Simulation summary

When RhSeCl (space group P-3m1) is calculated with r2SCAN+rVV10, the volume of the conventional unit cell is 122.2 Å³, the number of atoms in the cell is 6 and the volume per atom is 20.37 Å³.
We ran r2SCAN+D3(BJ) on C4H4GaI3N2 (space group P-1) and found that its volume of the conventional unit cell is 545.6 Å³ and its number of atoms in the cell is 28.
We ran GFN1-xTB (tight binding) on rock-salt PbTe and found that its volume of the conventional unit cell is 241.3 Å³ and its number of formula units Z is 4.
When Nb2MnCo3 (space group P63/mmc) is calculated with r²SCAN, the volume of the conventional unit cell is 159.1 Å³, the number of atoms in the cell is 12 and the volume per atom is 13.26 Å³.
When Bi2IS4Sc (space group No. 12) is calculated with PET-MAD-S 1.6 (machine-learned potential), the volume of the conventional unit cell is 426.3 Å³ and the number of formula units Z is 2.
When Nb3VMo2Si4 (space group Amm2) is calculated with r²SCAN, the volume of the conventional unit cell (20 atoms) is 297.7 Å³.
When BInNP (space group No. 156) is calculated with LDA, the volume of the conventional unit cell is 57.59 Å³ and the number of atoms in the cell is 4.
We ran r²SCAN on La2Ni (space group No. 63) and found that its volume of the conventional unit cell (Z = 4) is 338.3 Å³.
When LiOSeY (space group No. 156) is calculated with MACE-MPA-0 (machine-learned potential), the volume of the conventional unit cell (Z = 1) is 76.98 Å³.
We ran MACE-MPA-0 (machine-learned potential) on AsCuMgPY (space group No. 8) and found that its volume of the conventional unit cell is 400.5 Å³ and its number of formula units Z is 4.
We ran r2SCAN+D4 on Ag2HgSI2 (space group Cmc21) and found that its volume of the conventional unit cell is 745.2 Å³ and its number of formula units Z is 4.
We ran r2SCAN+rVV10 on Mg2Sn2Th (space group No. 164) and found that its volume of the conventional unit cell is 141.3 Å³ and its number of formula units Z is 1.